Computed values

At the r2SCAN+rVV10 level, rubidium niobium tungsten oxide (RbNbWO₆) [Imma] shows a calculated energy band gap of 3.15 eV. According to DD-r2SCANH with spin-orbit coupling, Tl3OCl [P63/mmc] has a calculated energy band gap of 2.39 eV. According to GW (G0W0 from PBE), cubic caesium potassium antimonide has a calculated energy band gap of 1.86 eV. Experimentally, it has a band gap of 1.0 eV. At the r2SCAN meta-GGA level, niobium(II) sulfide [R3̄m] shows a calculated energy band gap of 0.00 eV. According to HSE06 hybrid DFT, lithium superoxide [I4/mmm] has a calculated energy band gap of 0.91 eV. According to rSCAN, Hf2ZrC3 [I4/mmm] has a calculated energy band gap of 0.00 eV. At the r2SCAN meta-GGA level, SnTeF₆ [Fdd2] shows a calculated energy band gap of 4.19 eV. According to HSE06 hybrid DFT, copper beryllium sulfide (Cu₂BeS₂) [I4̄2d] has a calculated energy band gap of 0.96 eV.